Simulation summary

With LDA, we obtain for a two-dimensional (2D) nanosheet of S2W (two layers, turned 180°, S over a hollow) a binding energy per unit area between the two layers of 0.149 J m⁻².

With rev-vdW-DF2, we obtain for a two-dimensional (2D) nanosheet of Bi2S3 (two layers, parallel, S over S) a binding energy per unit area between the two layers of 0.163 J m⁻².

Calculations on a two-dimensional (2D) nanosheet of Br2Pb (two layers, turned 180°, Br over Pb) with optB88-vdW yield a binding energy per unit area between the two layers of 0.238 J m⁻².

With rev-vdW-DF2, we obtain for a two-dimensional (2D) nanosheet of GeS4Sb2 (two layers, parallel, S over S) a binding energy per unit area between the two layers of 0.200 J m⁻².

With MACE-MPA-0+D3(BJ) (machine-learned potential), we obtain for a two-dimensional (2D) nanosheet of Bi2Te3 (two layers, parallel, Te over Te) a binding energy per unit area between the two layers of 0.261 J m⁻².

With PBE+D3(BJ), we obtain for a two-dimensional (2D) nanosheet of AsSbSe2Te (two layers, parallel, Se over Se) a binding energy per unit area between the two layers of 0.241 J m⁻².

Calculations on a two-dimensional (2D) nanosheet of BrNZr (two layers, turned 180°, Br over N) with PBE+D3(BJ) yield a binding energy per unit area between the two layers of 0.302 J m⁻².

With MACE-MPA-0+D3(BJ) (machine-learned potential), we obtain for a two-dimensional (2D) nanosheet of Se2Sn (two layers, parallel, Se over a deeper Se) a binding energy per unit area between the two layers of 0.386 J m⁻².

With PBE+D3(BJ), we obtain for a sheet of SbBiSeTe2 (two layers, turned 180°, Te over Se) a binding energy per unit area between the two layers of 0.415 J m⁻².

Calculations on a sheet of PbI2 (two layers, parallel, I over a deeper I) with r²SCAN+D3(BJ) yield a binding energy per unit area between the two layers of 0.161 J m⁻².

Calculations on a two-dimensional (2D) nanosheet of PtTe2 (two layers, turned 180°, Te over Te) with PBE+D3(BJ) yield a binding energy per unit area between the two layers of 0.271 J m⁻².

Calculations on a two-dimensional (2D) nanosheet of STeW (two layers, turned 180°, S over a hollow) with LDA yield a binding energy per unit area between the two layers of 0.165 J m⁻².

With PBE+D3(BJ), we obtain for a two-dimensional (2D) nanosheet of Ga2SSe (two layers, parallel, S over Se) a binding energy per unit area between the two layers of 0.192 J m⁻².

Calculations on a sheet of MoSeTe (two layers, turned 180°, Te over Se) with LDA yield a binding energy per unit area between the two layers of 0.124 J m⁻².

Calculations on a two-dimensional (2D) nanosheet of HfSe2 (two layers, parallel, Se over Se) with SevenNet-l3i5+D3(BJ) (machine-learned potential) yield a binding energy per unit area between the two layers of 0.258 J m⁻².

With SevenNet-l3i5+D3(BJ) (machine-learned potential), we obtain for a two-dimensional (2D) nanosheet of Sb2SeTe2 (two layers, turned 180°, Te over Se) a binding energy per unit area between the two layers of 0.210 J m⁻².

With PBE+D4, we obtain for a two-dimensional (2D) nanosheet of Bi2SSe2 (two layers, turned 180°, Se over Bi) a binding energy per unit area between the two layers of 0.355 J m⁻².

With PET-MAD-S 1.6+D3(BJ) (machine-learned potential), we obtain for a two-dimensional (2D) nanosheet of InSe (two layers, parallel, Se over a hollow) a binding energy per unit area between the two layers of 0.293 J m⁻².

Calculations on a two-dimensional (2D) nanosheet of PbSe (two layers, parallel, Pb over a hollow) with rev-vdW-DF2 yield a binding energy per unit area between the two layers of 0.304 J m⁻².

With LDA, we obtain for a sheet of SbNbC2 (two layers, turned 180°, Sb over Nb) a binding energy per unit area between the two layers of 0.678 J m⁻².

With LDA, we obtain for a two-dimensional (2D) nanosheet of S2Sn (two layers, turned 180°, S over S) a binding energy per unit area between the two layers of 0.079 J m⁻².

With MACE-MPA-0+D3(BJ) (machine-learned potential), we obtain for a two-dimensional (2D) nanosheet of GaInSSe (two layers, turned 180°, Se over S) a binding energy per unit area between the two layers of 0.194 J m⁻².

With r²SCAN+D3(BJ), we obtain for a two-dimensional (2D) nanosheet of GaS (two layers, turned 180°, S over Ga) a binding energy per unit area between the two layers of 0.262 J m⁻².

Calculations on a two-dimensional (2D) nanosheet of SeTe2Y2 (two layers, parallel, Te over Te) with r²SCAN+D3(BJ)-ATM yield a binding energy per unit area between the two layers of 0.151 J m⁻².